First-principles data

wurtzite CdSe in P63mc by AMSET without the carriers' screening of phonons (r²SCAN's bands fitted to HSE06's, with spin-orbit coupling) -> share of polar phonons in the pure crystal's scattering of electrons at 300 K 97 %, ratio of the best axis's peak power factor with electrons at 300 K by AMSET to the worst axis's at that doping 1.1, peak power factor with electrons at 300 K by AMSET along the best axis 2.7 μW/(cm K²), conductivity with 10¹⁹ electrons per cm³ at 300 K by AMSET 359 S/cm, mobility with 10¹⁹ electrons per cm³ at 300 K by AMSET 224 cm²/(V s)